Simulation summary

compound; space group; case; theory; remark; result
Ti4GeSi3; P21/m; dilute Cu solute; DFT-r2SCAN; -; "E_sol(Cu) 0.88 eV; solution energy of Cu at the solubility limit 1.00 eV; volume change per Cu solute atom 0.8 Å³; change in heat of solution ΔH_sol on going from the elemental reference to saturation 0.12 eV"
HfZrO4; P-1; Hf vacancy; r2SCAN with HSE06 band edges; further charges may be stable; "zero-phonon transition energy for electron capture by the q = -3 defect 3.39 eV; Franck-Condon shift d_FC for capture of an electron by a center of charge -3 1.37 eV; average phonon energy for electron capture in charge state -3 56 meV; lower bound to the Huang-Rhys S factor for electron capture at a centre in charge state -3 24.4; classical barrier for nonradiative electron capture in the -3 charge state 0.75 eV; peak photon energy emitted if electron capture by the -3 charge state is radiative 2.03 eV"
Ni3Cu; P6_3/mmc; -; DFT-r2SCAN; -; "CIELAB lightness L* 85; CIE a* -1; CIE b* 4; C*_ab 4"
Zn2SnSe4; I-4; -; r2SCAN+rVV10; -; VB1–VB2 splitting 0.00 eV